CSi₃ (R3m); PBEsol; cell volume V (hexagonal axes, 12 atoms): 171.4 Å³
MgIn₂SnSb₄ (I-4); r2SCAN; cell volume V: 559.0 Å³; number of atoms in the cell: 16; volume per atom: 34.94 Å³
SnGeSe₄ (P-42c); PBEsol; cell volume V: 338.4 Å³; number of formula units Z: 2
RbGaGeBr₆ (P312); r2SCAN; cell volume V: 321.1 Å³; number of atoms in the cell: 9
Heusler Co₂FeIn (Fm-3m); PBEsol; cell volume V (16 atoms): 204.3 Å³; volume per atom: 12.77 Å³
CdCl2-type NiCl₂ (R-3m); vdW-DF-cx; cell volume V (hexagonal axes, Z = 3): 173.3 Å³
LaAgTi₂O₆ (P4/mmm); MACE-MPA-0 (machine-learned potential); cell volume V (10 atoms): 120.6 Å³; volume per atom: 12.06 Å³
TaW (R-3m); r2SCAN; cell volume V (hexagonal axes, 18 atoms): 316.8 Å³
Cs2PbBr4 (C2/m); r2SCAN; cell volume V: 565.6 Å³; number of atoms in the cell: 14
PbNi2SnO6 (R3); r2SCAN+U; cell volume V (hexagonal axes, 30 atoms): 343.8 Å³; volume per atom: 11.46 Å³
LaLu₃Ni₄Sn₂ (Amm2); r2SCAN; cell volume V (20 atoms): 389.3 Å³
BaPdSn2Bi (I4mm); r2SCAN; cell volume V: 287.0 Å³; number of formula units Z: 2
BeScAlO₄ (Pnma); r2SCAN; cell volume V (28 atoms): 273.3 Å³; volume per atom: 9.760 Å³
LiAg₂VO₄ (Pna2₁); r2SCAN; cell volume V (Z = 4): 418.9 Å³
LuNiIn₂ (Cmcm); r2SCAN; cell volume V: 318.7 Å³; number of atoms in the cell: 16
SnZnTe2 (R3m); LDA; cell volume V (hexagonal axes, Z = 3): 363.3 Å³